Computed values

Crystal; Symmetry; Functional; Remark; Result
Heusler FeCo2Ga; -; r²SCAN; -; "unit-cell volume 182.1 Å³; number of atoms in the cell 16; volume per atom 11.38 Å³"
FeNi5Te6; R-3; GGA-PBEsol; -; "unit cell volume (hexagonal axes) 629.9 Å³; number of atoms in the cell 36"
SbAs3Te6; P21/m; r2SCAN+rVV10; -; cell volume (20 atoms) 626.0 Å³
Na2Mg5Sn3; I4/mmm; MACE-MPA-0 (machine-learned potential); -; "cell volume 523.8 Å³; number of formula units Z 2"
YAcBr6; P-6; r2SCAN+rVV10; -; conventional cell volume (Z = 1) 246.0 Å³
ScBeAlC2; P3m1; r²SCAN; -; unit cell volume (5 atoms) 51.70 Å³
YZr4S8; R-3m; r²SCAN; -; "unit cell volume (hexagonal axes) 884.1 Å³; number of formula units Z 3; volume per atom 22.67 Å³"
MgPt7Ge2Bi2; I4/mmm; r²SCAN; -; cell volume V (24 atoms) 472.3 Å³
SnSb2Te4; R-3m; rev-vdW-DF2; -; "conventional cell volume (hexagonal axes, Z = 3) 684.8 Å³; volume per atom 32.61 Å³"
Sc6CoZn3; P21/m; r²SCAN; -; cell volume (Z = 2) 380.8 Å³
Lu3Sc3P2As3Sb; Cm; GGA-PBEsol; -; "conventional cell volume (24 atoms) 506.8 Å³; volume per atom 21.12 Å³"
zinc-blende ZnSe; F-43m; SCAN; -; cell volume V (8 atoms) 179.6 Å³
BaPtZnIn; R3m; r²SCAN; -; "conventional cell volume (hexagonal axes) 319.9 Å³; number of formula units Z 3"
LaPdNiSb2; P4/nmm; r2SCAN+rVV10; -; "cell volume 211.3 Å³; number of atoms in the cell 10"
CrWB4; P6/mmm; MS-PBEl; doubtful; "unit-cell volume 100.2 Å³; number of atoms in the cell 12"
SrNiAs2; Cmcm; MACE-MPA-0 (machine-learned potential); -; "cell volume 325.2 Å³; number of formula units Z 4"
LaYAl2O6; P4/mmm; MACE-MPA-0+D3(BJ) (machine-learned potential); -; "volume of the unit cell 104.7 Å³; number of atoms in the cell 10; volume per atom 10.47 Å³"
TlFeF6; R-3; HSE; -; "unit cell volume (hexagonal axes, Z = 3) 369.8 Å³; volume per atom 15.41 Å³"
HfTaSe4; C2/m; r2SCAN+D3(BJ); -; "volume of the conventional unit cell (12 atoms) 282.6 Å³; volume per atom 23.55 Å³"
ordered ZrTa0.5Nb0.5N2; P-6m2; GGA-PBEsol; -; "volume of the unit cell 88.30 Å³; number of atoms in the cell 8"
Ti4GaC2As; P-6m2; r²SCAN; -; "volume of the unit cell 107.7 Å³; number of atoms in the cell 8; volume per atom 13.46 Å³"
silver gallate (AgGaO2); R3m; MACE-MPA-0 (machine-learned potential); -; unit-cell volume (hexagonal axes, Z = 3) 146.3 Å³
Re3Fe3Ga2; Pmmm; MACE-MPA-0 (machine-learned potential); -; "unit-cell volume 109.9 Å³; number of formula units Z 1"
ScPt5; Cmmm; r²SCAN; -; unit cell volume (12 atoms) 187.7 Å³